Calculated properties

NaYSiO$_{4}$ (Pnma, No. 62) was studied in r2SCAN, where its average Na Bader charge equals 0.88 e, its average Y Bader charge equals 2.30 e, its average Si Bader charge equals 3.30 e and its average O Bader charge equals -1.62 e.
KLaGeSe$_{4}$ (P2$_{1}$, No. 4) was studied in r2SCAN+rVV10, where its shear modulus equals 13.5 GPa, its modulus of elasticity equals 33.9 GPa, its Poisson's ratio (μ) equals 0.26, its density ρ equals 4.56 g/cm3, its incompressibility K equals 22.7 GPa and its universal anisotropy equals 0.63.
Within r2SCAN, Ca$_{2}$MgP$_{2}$ (Cmc2$_{1}$, No. 36) (600 K) is found to have a frequency ω at which the normalized cumulative κ$_{L}$ reaches 50% of 65 cm-1 and a frequency ω at which the normalized cumulative κ$_{L}$ reaches 90% of 194 cm-1.
La$_{4}$InN (Cmcm, No. 63) was studied in r2SCAN, where its magnitude of e²qQ/h at the N site equals 0.207 MHz and its highest zero-field quadrupole resonance frequency of the N nuclei equals 0.187 MHz.
Within r2SCAN, Pd$_{4}$GeAs (Pnma, No. 62) is found to have a shear modulus of 38 GPa and a modulus of elasticity of 106 GPa.
P63/mcm Hf5Al3N(10-10) on P213 ZrOS(110) was studied in r2SCAN+rVV10, where its closest atomic contact across the interface equals 2.10 Å and its interface dipole equals 0.78 eV.
La2YO3 (P-3m1) was studied in PBEsol, where its density of states within about 0.4 eV of the Fermi energy equals 0.414 states/eV per atom.
Sc2MnNiAu8 (I4/mmm) was studied in PBEsol (remark: without LO-TO splitting), where its maximum zone-center phonon frequency (no LO-TO splitting) equals 254 cm-1.
InGaO3 (Pna21) was studied in r2SCAN, where its density ρ equals 6.48 g/cm3, its decomposition energy ΔE$_{d}$ (compound minus competing phases) equals 38 meV atom⁻¹ and its cohesion energy equals 4.69 eV/atom.
a (10$\bar{1}$0)-oriented HfNiGa surface (P$\bar{6}$2m, No. 189) (top layer HfNiGa, then Ga and, on the other side, top layer Ga, then Ni) was studied in r2SCAN, where its avg. surface energy γ$_{s}$ equals 2.24 J m⁻² and its half the trace of the mean surface stress tensor (tensile positive) equals 2.0 N/m.
TaWMo$_{2}$S$_{8}$ (Cm, No. 8) (-1.2% (100) biaxial strain) was studied in r2SCAN+D3(BJ), where its cell volume per atom equals 17.9 Å³/atom.
Within r2SCAN, Ho$_{3}$CuGeS$_{7}$ (P6$_{3}$, No. 173) is found to have a u$_{rms}$,∥c(Ho, 298 K) of 0.100 Å, a u$_{rms}$ of Ho perpendicular to c at 298 K of 0.086 Å, a u$_{rms}$,∥c(Cu, 298 K) of 0.144 Å, a u$_{rms}$ of Cu perpendicular to c at 298 K of 0.090 Å, a u$_{rms}$,∥c(Ge, 298 K) of 0.074 Å and a u$_{rms}$ of Ge perpendicular to c at 298 K of 0.084 Å.
Within r2SCAN+rVV10, In$_{4}$SnBi$_{2}$Te (P4mm, No. 99) is found to have a heat of formation of -0.05 eV/atom.
Within r2SCAN, KSbO$_{2}$ (C2/c, No. 15) is found to have a heat of formation of -1.65 eV/atom.
Ag$_{2}$ScBO$_{4}$ (I$\bar{4}$, No. 82) (+1.2% shear, axes [100] and [001]) was studied in r2SCAN (remark: without LO-TO splitting), where its maximum zone-center phonon frequency (no LO-TO splitting) equals 861 cm-1.
SmPd2Ga2 (No. 139) was studied in r2SCAN, where its interband ε$_{2}$ at 0.5 eV equals 88, its interband ε$_{2}$ at 0.75 eV equals 52, its interband ε$_{2}$ at 1 eV equals 30, its interband ε$_{2}$ at 1.25 eV equals 18, its interband ε$_{2}$ at 1.5 eV equals 12 and its interband ε$_{2}$ at 2 eV equals 7.0.